Simulation summary

formula & theory & remark & result & experiment \\
\hline
zircon-type ZrSiO4(110)/cubic SrZrO3(100) heterojunction & r2SCAN+rVV10 with HSE06 band edges & - & valence band offset ΔEv (positive if lower in SrZrO3) -1.24 eV; conduction band offset ΔEc (positive if lower in SrZrO3) 0.399 eV & - \\
tetragonal RbN3(100)/trigonal Ge2Sb2Te5(0001) heterojunction & r2SCAN+rVV10 with HSE06 band edges & - & valence band offset ΔEv (positive if lower in Ge2Sb2Te5) -1.59 eV; conduction band offset ΔEc (positive if lower in Ge2Sb2Te5) 3.64 eV & - \\
orthorhombic Bi2GeO5(100)/c-BN(110) heterojunction & r2SCAN+rVV10 with HSE06 band edges & - & valence band offset ΔEv (positive if lower in BN) -1.40 eV; conduction band offset ΔEc (positive if lower in BN) -3.66 eV & - \\
cubic Si(111)/chalcopyrite MgGeAs2(110) heterojunction & r2SCAN+rVV10 with HSE06 band edges & - & valence band offset ΔEv (positive if lower in MgGeAs2) 0.41 eV; conduction band offset ΔEc (positive if lower in MgGeAs2) 0.01 eV & - \\
cubic ZnSe(110)/hexagonal MoSe2(0001) heterojunction & r2SCAN+rVV10 with HSE06 band edges & - & valence band offset ΔEv (positive if lower in MoSe2) -0.75 eV; conduction band offset ΔEc (positive if lower in MoSe2) 0.19 eV & - \\
trigonal Tm2O2S(0001)/cubic Si(111) heterojunction, fit 3 & r2SCAN+rVV10 with HSE06 band edges & 4f levels left out & valence band offset ΔEv (positive if lower in Si) -2.58 eV; conduction band offset ΔEc (positive if lower in Si) 0.433 eV & - \\
I41/a ZrGeO4(001) on Ia-3 In2O3(100) & r2SCAN+rVV10 with HSE06 band edges & - & valence band offset ΔEv (positive if lower in In2O3) -0.85 eV; conduction band offset ΔEc (positive if lower in In2O3) 2.37 eV & - \\
rhombohedral NaErS2(10-14)/rock-salt LiF(100) heterojunction & r2SCAN+rVV10 with HSE06 band edges & 4f levels left out & valence band offset ΔEv (positive if lower in LiF) 4.85 eV; conduction band offset ΔEc (positive if lower in LiF) -3.86 eV & - \\
cubic PtP2(100)/tetragonal SrS2(112) heterojunction & r2SCAN+rVV10 with HSE06 band edges & - & valence band offset ΔEv (positive if lower in SrS2) 0.266 eV; conduction band offset ΔEc (positive if lower in SrS2) -0.352 eV & - \\
P41212 TeO2(101) on R-3c AlF3(10-11), fit 2 & r2SCAN+rVV10 with HSE06 band edges & - & valence band offset ΔEv (positive if lower in AlF3) 3.54 eV; conduction band offset ΔEc (positive if lower in AlF3) -3.09 eV & - \\
cubic GaSb(110)/zinc-blende ZnTe(110) heterojunction & r2SCAN+rVV10 with HSE06 band edges & - & valence band offset ΔEv (positive if lower in ZnTe) 0.791 eV; conduction band offset ΔEc (positive if lower in ZnTe) -0.629 eV & the interface of GaSb with ZnTe: valence band offset = 0.34 eV (in size, crystalline ZnTe on GaSb(110), photoemission), conduction band offset = 1.25 eV (in size, crystalline ZnTe on GaSb(110), photoemission) \\
hexagonal Si3N4(10-10)/double perovskite Ca3WO6(10-1) heterojunction & r2SCAN+rVV10 with HSE06 band edges & - & valence band offset ΔEv (positive if lower in Ca3WO6) 1.91 eV; conduction band offset ΔEc (positive if lower in Ca3WO6) 3.08 eV & - \\
Pnnm CaCl2(100) on Cm B4C(010) & r2SCAN+rVV10 with HSE06 band edges & - & valence band offset ΔEv (positive if lower in B4C) -2.20 eV; conduction band offset ΔEc (positive if lower in B4C) 1.06 eV & - \\
rhombohedral CuFeO2(01-12)/hexagonal AgCoO2(10-10) heterojunction & r2SCAN+rVV10 with HSE06 band edges & - & valence band offset ΔEv (positive if lower in AgCoO2) 1.13 eV; conduction band offset ΔEc (positive if lower in AgCoO2) 0.0521 eV & - \\
orthorhombic YF3(010)/cubic GaSb(110) heterojunction & r2SCAN+rVV10 with HSE06 band edges & - & valence band offset ΔEv (positive if lower in GaSb) -6.25 eV; conduction band offset ΔEc (positive if lower in GaSb) 3.45 eV & - \\
cubic BaSe(100)/rhombohedral Y6WO12(11-20) heterojunction & r2SCAN+rVV10 with HSE06 band edges & - & valence band offset ΔEv (positive if lower in Y6WO12) 1.79 eV; conduction band offset ΔEc (positive if lower in Y6WO12) 0.0391 eV & - \\
Pmn21 Cu2ZnSiS4(010) on Fm-3m KCl(100), fit 2 & r2SCAN+rVV10 with HSE06 band edges & - & valence band offset ΔEv (positive if lower in KCl) 2.20 eV; conduction band offset ΔEc (positive if lower in KCl) -1.69 eV & - \\
rhombohedral NaNO3(0001)/tetragonal GeO2(101) heterojunction & r2SCAN+rVV10 with HSE06 band edges & - & valence band offset ΔEv (positive if lower in GeO2) 0.0126 eV; conduction band offset ΔEc (positive if lower in GeO2) 1.39 eV & - \\
hexagonal SrCuAs(10-10)/tetragonal GeO2(100) heterojunction & r2SCAN+rVV10 with HSE06 band edges & - & valence band offset ΔEv (positive if lower in GeO2) 4.35 eV; conduction band offset ΔEc (positive if lower in GeO2) 1.13 eV & - \\
trigonal HfSe2(0001)/orthorhombic MoO3(100) heterojunction & r2SCAN+rVV10 with HSE06 band edges & - & valence band offset ΔEv (positive if lower in MoO3) 3.03 eV; conduction band offset ΔEc (positive if lower in MoO3) 0.825 eV & - \\
Fd-3m Ge(110) on Pnma Sr3SiO(100) & r2SCAN+rVV10 with HSE06 band edges & - & valence band offset ΔEv (positive if lower in Sr3SiO) -0.00768 eV; conduction band offset ΔEc (positive if lower in Sr3SiO) -0.0200 eV & - \\
rhombohedral Bi2Se3(0001)/tetragonal Cu2S(102) heterojunction & r2SCAN+rVV10 with HSE06 band edges & - & valence band offset ΔEv (positive if lower in Cu2S) -0.534 eV; conduction band offset ΔEc (positive if lower in Cu2S) -1.63 eV & - \\
tetragonal ZnSiAs2(100)/tetragonal AlInP2(001) [zincblende (100)] heterojunction, fit 4 & r2SCAN+rVV10 & not checked against measurements & valence band offset ΔEv (positive if lower in AlInP2) 0.52 eV; conduction band offset ΔEc (positive if lower in AlInP2) 0.05 eV & - \\
hexagonal GaS(0001)/triclinic Te3SeO8(001) heterojunction & r2SCAN+rVV10 with HSE06 band edges & - & valence band offset ΔEv (positive if lower in Te3SeO8) 0.76 eV; conduction band offset ΔEc (positive if lower in Te3SeO8) -0.88 eV & - \\